Pt<sub>2</sub>Pd<sub>2</sub>Rh in R-3m by r2SCAN meta-GGA => ⟨q<sub>Bader</sub>⟩(Rh) 0.21 e, ⟨q<sub>Bader</sub>⟩(Pd) 0.03 e, ⟨q<sub>Bader</sub>⟩(Pt) -0.14 e
Zr<sub>2</sub>NiSe<sub>6</sub> in C2/m by r2SCAN+rVV10 => unscreened intraband plasma energy 2.18 eV, lowest bare plasma energy over all polarisations 0.39 eV, lowest-energy plasmon 19.33 eV, solar absorptance of an opaque sample 64 %, visible light transmittance of a 10 nm film 46 %, spectral width of the hyperbolic regime 0.32 eV
Hf<sub>5</sub>ScN<sub>6</sub> in C2/m by r2SCAN meta-GGA => L* 97, a* -2, yellowness (b*) 8, chroma (C*<sub>ab</sub>) 8
Bi<sub>2</sub>ZnRb<sub>4</sub> in R-3m by r2SCAN shifted to the HSE06 gap + spin-orbit coupling => calculated energy difference ΔE (absorption onset minus band gap) 0.68 eV, photon energy at which the direct absorption coefficient reaches 10 μm⁻¹ 1.72 eV, coefficient of direct absorption for 589 nm light 18 per μm, maximum theoretical PV efficiency for a 0.5-micrometer-thick absorber (direct absorption only) 11.6 %